Calculated properties

crystal	space group	functional	result
Sr4ScIn5	P4/mmm	r²SCAN	resistivity × MFP, worst axis 27.1 ×10⁻¹⁶ Ω m²
tetragonal lanthanum cobalt ruthenium silicide LaCoRuSi2	I-4m2, No. 119	r²SCAN	La 5d PDOS at E_F (states/eV/La atom) 0.83; La 4f PDOS at E_F (states/eV/La atom) 0.077; Co 3d PDOS at E_F (states/eV/Co atom) 0.58; Ru 4d PDOS at E_F (states/eV/Ru atom) 0.44; Si 3p PDOS at E_F (states/eV/Si atom) 0.28
BaPtZn4	Pmma	r²SCAN	density of electronic states at ε_F 0.49 per eV per atom
orthorhombic calcium thallium nitride Ca2TlN	Cmcm, No. 63	r²SCAN	electron occupation of the 6s subshell per thallium atom 1.5; Tl 6s-band center vs. E_F (occupied states) -6.31 eV; electron occupation of the 6p subshell per thallium atom 2.2; Tl 6p-band center vs. E_F (occupied states) -1.74 eV; electron occupation of the 2p subshell per nitrogen atom 4.8; N 2p-band center vs. E_F (occupied states) -1.39 eV